Calculated properties

crystal, symmetry, method, result
Tl3SrCd2F9, P-3m1, DFT-r2SCAN, "6s orbital population per Tl atom (occupied states) 1.9; thallium 6s band centre (filled states only, valence band top at zero) -1.92 eV; 6p orbital population per Tl atom (occupied states) 0.4; thallium 6p band centre (filled states only, valence band top at zero) -2.08 eV; 4d orbital population per Cd atom (occupied states) 9.9; cadmium 4d band centre (filled states only, valence band top at zero) -4.93 eV"
α-IrSn₄, -, DFT-r2SCAN, 5d orbital population per Ir atom (occupied states) 8.1; occupied Ir 5d band centre relative to EF -3.07 eV; 5s orbital population per Sn atom (occupied states) 1.5; occupied Sn 5s band centre relative to EF -7.21 eV; 5p orbital population per Sn atom (occupied states) 2.5; occupied Sn 5p band centre relative to EF -3.65 eV
B₂Fe₅Ti₂W, "P4/mbm, #127", DFT-r2SCAN, 2p orbital population per B atom (occupied states) 2.7; occupied B 2p band centre relative to EF -4.44 eV
Cu₂InPt₅, "Pbam, #55", DFT-r2SCAN, 5d orbital population per Pt atom (occupied states) 9.1; occupied Pt 5d band centre relative to EF -3.17 eV; 3d orbital population per Cu atom (occupied states) 9.7; occupied Cu 3d band centre relative to EF -2.40 eV; 5s orbital population per In atom (occupied states) 1.1; occupied In 5s band centre relative to EF -6.98 eV